According to DFT (PBE), cubic Laves phase lanthanum dialuminide (space group Fd-3m) has a conventional cell volume (Z = 8) of 541.0 Å³.
According to r2SCAN+rVV10, Ni12Re2W (space group I4/m) has a conventional cell volume (Z = 2) of 333.6 Å³ and a volume per atom of 11.12 Å³.
At the DFT (r2SCAN) level, Cu2MnSnTe4 (space group I-42m) shows a unit-cell volume (Z = 2) of 470.0 Å³.
According to r2SCAN+rVV10, YCF (space group C2/m) has a volume of the unit cell (12 atoms) of 166.3 Å³.
At the DFT (r2SCAN) level, Au2Sn2Zn3 (space group P6_3/mmc) shows a volume of the unit cell (14 atoms) of 276.6 Å³ and a volume per atom of 19.76 Å³.
At the DFT (PBE) level, FeVN2 (space group R-3m) shows a volume of the conventional unit cell (hexagonal axes) of 99.75 Å³, a number of atoms in the cell of 12 and a volume per atom of 8.313 Å³.
According to DFT (r2SCAN), Cs2F5NbO (space group I4mm) has a unit cell volume (18 atoms) of 389.3 Å³ and a volume per atom of 21.63 Å³.
At the hybrid DFT (HSE06) level, rock-salt potassium hydride shows a cell volume V (8 atoms) of 182.8 Å³ and a volume per atom of 22.85 Å³.
At the DFT (r2SCAN) level, B8Hf4InPbTa2 (space group P3m1) shows a unit cell volume (Z = 1) of 209.4 Å³ and a volume per atom of 13.09 Å³.
At the DFT (r2SCAN) level, GaIn3 (space group Pm-3m) shows a volume of the unit cell of 96.32 Å³, a number of formula units Z of 1 and a volume per atom of 24.08 Å³.
At the r2SCAN+D3(BJ) level, ordered GaSe0.5S0.5 (space group Cm) shows a cell volume of 554.4 Å³, a number of atoms in the cell of 24 and a volume per atom of 23.10 Å³.
At the PET-OMat-S (machine-learned potential) level, GeSnV (space group P3_112) shows a cell volume V (9 atoms) of 155.4 Å³.
According to DFT (r2SCAN), NiMn2N2 (space group I4/mmm) has a volume of the unit cell of 97.40 Å³, a number of atoms in the cell of 10 and a volume per atom of 9.740 Å³.
According to hybrid DFT (HSE06), TiSnS2Te2 (space group C2) has a unit cell volume (Z = 2) of 480.1 Å³ and a volume per atom of 40.01 Å³.
According to DFT (LDA), rock-salt calcium telluride (space group Fm-3m) has a volume of the conventional unit cell (Z = 4) of 240.3 Å³ and a volume per atom of 30.04 Å³.
According to DFT (PBEsol), CoCuRu2 (space group Pmmm) (remark: doubtful) has a unit cell volume of 48.26 Å³ and a number of formula units Z of 1.
According to DFT (r2SCAN), CuLuS2 (space group P2/m) has a unit cell volume of 156.6 Å³ and a number of formula units Z of 2.
At the DFT (LDA) level, N2S6V (space group R3) (remark: doubtful: this method may have relaxed the cell to another structure than the given one) shows a unit cell volume (hexagonal axes) of 411.2 Å³, a number of atoms in the cell of 27 and a volume per atom of 15.23 Å³.
According to DFT (r2SCAN), Cu4In2GaAlS8 (space group P-4) has a volume of the unit cell of 317.0 Å³ and a number of formula units Z of 1.
According to DFT (r2SCAN), Co6FeGe (space group P-6m2) has a unit-cell volume (Z = 1) of 89.22 Å³.
At the PET-OMat-S (machine-learned potential) level, BiCa2InSr2 (space group Pmm2) shows a volume of the unit cell (Z = 1) of 226.7 Å³.
According to DFT (r2SCAN), Ce3ErEuN5 (space group Cm) has a volume of the conventional unit cell of 317.4 Å³ and a number of atoms in the cell of 20.
According to DFT (r2SCAN), Ir8Pd3Hg3ZnGa3Al6 (space group Pmm2) has a cell volume V (Z = 1) of 356.9 Å³.
At the MACE-MPA-0 (machine-learned potential) level, Cr3Mo5 (space group Cmmm) shows a unit cell volume (16 atoms) of 227.8 Å³.